Calculations on P2 Zr3 (space group Pnma) with r2SCAN yield an electrons per atom (filled shells, Zr 4d) of 3.1, a band centre from the Fermi level (filled shells, Zr 4d) of -2.44 eV, an electrons per atom (filled shells, P 3p) of 3.8 and a band centre from the Fermi level (filled shells, P 3p) of -3.99 eV.

Calculations on ordered Ga0.25Al1.75O3 (space group R-3) with r2SCAN yield a volume of 9 Å³/atom.

Calculations on a Sc substitutional on Ga (ScGa) (2-fold site) in Fe1 Ga3 (space group P42/mnm) (1 in 24) with PBEsol yield a theoretical gap between filled and empty levels of 0.000 eV.

Calculations on Bi2 Cs3 Nd1 Te6 (space group C2/m) with r2SCAN+rVV10 (remark: 4f levels left out) yield a theoretical least direct gap of 2.18 eV.

With GW (G₀W₀@r2SCAN), we obtain for BN (space group P63/mmc) a theoretical band gap of 5.6 eV. When it is measured, the band gap is 6.4 eV (hexagonal, approximate).

Calculations on Cu1 Ga5 La1 Ni1 (space group Imm2) with r2SCAN yield a bulk modulus of 94 GPa.

Calculations on KSn2VCl8 (space group P-1) with r2SCAN+U+rVV10 yield a mean Bader charge (K) of 0.88 e, a mean Bader charge (Sn) of 1.34 e, a mean Bader charge (V) of 1.76 e and a mean Bader charge (Cl) of -0.67 e.

Calculations on NaCl-type NdBi with r2SCAN+rVV10 yield a bulk modulus of 57 GPa.

Calculations on Al1 Ga1 Ta1 Zn1 (space group I-4m2) with HSE06 (remark: without LO-TO splitting) yield a highest zone-center phonon of 369 cm-1.

Calculations on Ir-193 Moessbauer spectrometry of Ir1 Mg6 Pt5 (space group P2/m) with r2SCAN yield an isomer shift against Ir metal (Ir) of -0.39 mm/s.

With r2SCAN, we obtain for Mg5Ag2In2 (space group Cmce) an interband ε2 (0.5 eV) of 142, an interband ε2 (0.75 eV) of 79, an interband ε2 (1 eV) of 56, an interband ε2 (1.25 eV) of 41, an interband ε2 (1.5 eV) of 29 and an interband ε2 (2 eV) of 14.

Calculations on ordered ZnSn0.5Ge0.5N2 (space group Pc) with r2SCAN+rVV10 yield a density of 6.39 g/cm³ and a cohesive energy of 4.03 eV/atom.

With r2SCAN+rVV10, we obtain for Al1 In1 Sr2 Te5 (space group Cmc21) a volume of 33 Å³/atom.

Calculations on Zr2AuGa (space group P4/mmm) with r2SCAN yield an interband ε2 (3 eV) of 15 and an interband ε2 (5 eV) of 9.7.

With PBEsol, we obtain for Hf2Zr4RuSn2 (space group Amm2) a formation energy of -0.5 eV/atom.

With r2SCAN, we obtain for Ir1 P1 Te1 (space group Pbca) a bulk modulus of 158 GPa.

Calculations on a Pnma Ru4Si3(001)/R-3m NaScO2(10-14) stack with r2SCAN+rVV10 yield a shortest distance across of 1.72 Å and an interface dipole of 2.26 eV.

Calculations on Pnma MoO3(100) on P-62m CaP(10-10) with r2SCAN+rVV10 with HSE06 band edges yield a valence offset (film less substrate) of -2.69 eV and a conduction offset (film less substrate) of -0.509 eV.

Calculations on Mg6IrCu5 (space group Cmmm) with r2SCAN yield a unscreened plasma energy of free electrons of 6.42 eV, a least unscreened plasma energy over polarisations of 6.19 eV, a lowest plasmon of 14.09 eV, a plasmonic quality −ε1/ε2 at 633 nm of 1.1, a sunlight absorbed by an opaque piece of 22 % and a daylight through a 10 nm film of 28 %.

Calculations on ordered Zr0.5Ti1.5B (space group Cm) with OFR2 yield a density of states within about 0.4 eV of the Fermi level of 0.822 states/eV per atom.

Calculations on Br1 Mo1 S1 (space group F-43m) with r2SCAN yield a mean on site force constant (Mo) of 389 N/m, a mean on site force constant (S) of 226 N/m and a mean on site force constant (Br) of 90 N/m.

Calculations on Au3 Mn2 Pd3 (space group Immm) with r2SCAN yield a states at the Fermi level of 0.25 per eV per atom.

Calculations on P on Si's site next to interstitial Si in diamond cubic Si (space group Fd-3m) with HSE06 (remark: the host may rearrange around P_Si–Si_i(+3); P_Si–Si_i(+1) has rearranged away from the named sites; at or just beyond a band edge in HSE06) yield a transition level above valence band (+3/+1) of -0.07 eV and a transition level below conduction band (+3/+1) of 1.22 eV.

With r2SCAN+U, we obtain for Mo1 O2 V1 (space group Pc) a bulk over shear modulus of 2.31, a longitudinal sound speed of 6.40 km/s, a transverse sound speed of 3.36 km/s, a mean sound speed of 3.75 km/s, a Debye temperature of 480 K and a minimum lattice thermal conductivity of 1.3 W/(m K).

Calculations on Au1 F6 Rh1 (space group R-3) with r2SCAN yield a vibrational free energy (50 K) of 51 meV/atom, a vibrational free energy (100 K) of 48 meV/atom, a vibrational free energy (200 K) of 35 meV/atom, a vibrational free energy (298 K) of 13 meV/atom, a vibrational free energy (600 K) of -92 meV/atom and a vibrational free energy (1000 K) of -290 meV/atom.

Calculations on Br8 Cu2 Tl1 (space group P-1) with r2SCAN+rVV10 yield a mean Bader basin volume (Tl) of 19.8 Å³, a mean Bader basin volume (Cu) of 12.9 Å³ and a mean Bader basin volume (Br) of 33.6 Å³.

Calculations on ordered Ta0.25Nb0.75PtIn0.75Ga0.25(101) (space group I222) with r2SCAN+rVV10 yield a surface energy of 2.3 J/m2.

With r2SCAN, we obtain for Ir2 Ni1 (space group P-3m1) a unscreened plasma energy of free electrons of 6.97 eV, a least unscreened plasma energy over polarisations of 5.85 eV, a plasmonic quality −ε1/ε2 at 633 nm of 0.90, a sunlight absorbed by an opaque piece of 21 %, a daylight through a 10 nm film of 14 % and a width of hyperbolic range of 0.00 eV.

With r2SCAN, we obtain for Ag2Au6Ge (space group Cmmm) a states at Fermi level with spin-orbit coupling of 0.32 per eV per atom.

Calculations on ZnTa2O6 (space group Imm2) with r2SCAN yield a hole Frohlich coupling of 3.49, a hole polaron binding of 284 meV, a hole polaron mass of 4.3 m_e and a mean longitudinal polar phonon of 78 meV.

With r2SCAN, we obtain for an excess electron self-trapped as a small polaron in ordered Cd0.2Zn0.8Se (space group I-4m2) (remark: no self-trapped carrier was found) a trapping energy of 0.00 eV.

Calculations on Ag3SbS4 (space group I-42m) with HSE06 yield a theoretical band gap of 1.2 eV.